## Au$_{2}$InGaSe$_{4}$ (space group I$\bar{4}$2m)
SevenNet-l3i5 (machine-learned potential) results
cell volume: 442.3 Å³
number of formula units Z: 2

## NiCoIn (space group P3m1)
LDA results
cell volume V: 77.64 Å³
number of atoms in the cell: 6

## ScNi2Ge3 (space group I4/mmm)
PBEsol results
volume of the unit cell (Z = 4): 366.5 Å³

## HfRuRhIn (space group P$\bar{4}$3m)
MACE-MPA-0 (machine-learned potential) results
conventional cell volume: 269.6 Å³
number of formula units Z: 4

## Al3CO2 (space group Imm2)
r2SCAN+rVV10 results
cell volume (Z = 4): 294.7 Å³
volume per atom: 12.28 Å³

## hexagonal WO$_{3}$ (space group P6/mmm)
r2SCAN results
volume of the conventional unit cell: 180.8 Å³
number of atoms in the cell: 12

## RuTiAl (space group I4mm)
PBEsol results
unit cell volume (Z = 2): 86.68 Å³

## InAsO$_{4}$ (space group Cmcm)
AM05 results
cell volume V: 321.3 Å³
number of atoms in the cell: 24

## Li$_{4}$OBr$_{2}$ (space group I4/mmm)
r2SCAN+D3(BJ)-ATM results
unit cell volume (Z = 2): 205.1 Å³

## MgZnO$_{2}$ (space group Pna2$_{1}$)
HSE06 results
volume of the conventional unit cell: 189.9 Å³
number of formula units Z: 4

## NaZr$_{2}$AsTe$_{2}$ (space group R$\bar{3}$m)
r2SCAN results
unit cell volume (hexagonal axes, Z = 3): 454.9 Å³

## chalcopyrite ZnSiAs$_{2}$ (space group I$\bar{4}$2d)
r2SCAN results
unit cell volume: 343.0 Å³
number of atoms in the cell: 16

## TiV2C2 (space group Immm)
vdW-DF3-opt2 results
cell volume: 109.7 Å³
number of formula units Z: 2
volume per atom: 10.97 Å³

## Hf$_{2}$ZrTiN$_{4}$ (space group Cm)
PBE results
volume of the conventional unit cell: 181.9 Å³
number of formula units Z: 2
volume per atom: 11.37 Å³

## ordered Hf$_{0.5}$Zr$_{0.5}$S$_{1.5}$Te$_{0.5}$ (space group Cm)
rVV10 results
unit-cell volume (12 atoms): 306.8 Å³

## Gd (space group Fm-3m)
r2SCAN results
conventional cell volume (4 atoms): 139.3 Å³

## CuInSn6 (space group R-3)
PET-MAD-S 1.6 (machine-learned potential) results
remark: doubtful: it relaxed to a cell whose proportions differ from the given one's by over 8%
cell volume V (hexagonal axes): 624.6 Å³
number of formula units Z: 3

## SbAsTe$_{4}$ (space group P2$_{1}$)
r2SCAN+rVV10 results
cell volume (12 atoms): 386.5 Å³

## K2PbO3 (space group Cmc21)
HSE06+D3 results
volume of the unit cell: 424.6 Å³
number of atoms in the cell: 24

## Nb$_{2}$N (space group P$\bar{3}$m1)
r2SCAN results
volume of the conventional unit cell (Z = 1): 41.07 Å³
volume per atom: 13.69 Å³

## Ho$_{2}$WO$_{6}$ (space group P2/c)
r2SCAN results
conventional cell volume: 439.9 Å³
number of formula units Z: 4

## Cs$_{2}$AgBiCl$_{6}$ double perovskite
MACE-MPA-0 (machine-learned potential) results
cell volume V: 1333 Å³
number of atoms in the cell: 40

## HfTe$_{2}$ (space group P6$_{3}$mc)
r2SCAN+D3(BJ) results
remark: doubtful
cell volume (6 atoms): 187.3 Å³

## Sc2GaAl2N5 (space group I-4m2)
PBEsol results
unit cell volume: 241.7 Å³
number of atoms in the cell: 20